C13H13ClN4O7 [P-1, #2] by r2SCAN+rVV10 -> volume of the unit cell 736.4 Å³, number of formula units Z 2
Mg3SeS2 [Cc] by r2SCAN -> volume of the unit cell (Z = 4) 571.9 Å³
SnTe2O6 [Pa-3] by MACE-MPA-0 (machine-learned potential) -> unit cell volume (36 atoms) 659.4 Å³
Co2ZnSn4 [R-3m, #166] by PBEsol -> unit-cell volume (hexagonal axes) 393.0 Å³, number of formula units Z 3
NaTl-type LiCd [Fd-3m] by PBEsol -> unit-cell volume 289.1 Å³, number of formula units Z 8
RuCoSi2 [P4/mmm, #123] by PBEsol -> volume of the conventional unit cell 45.65 Å³, number of formula units Z 1, volume per atom 11.41 Å³
Sr2PtCmO6 [P2_1/c, #14] by r2SCAN -> unit cell volume (20 atoms) 282.2 Å³
inverse Heusler Mn2CoAl [F-43m] by MACE-MPA-0 (machine-learned potential) -> volume of the unit cell (16 atoms) 187.3 Å³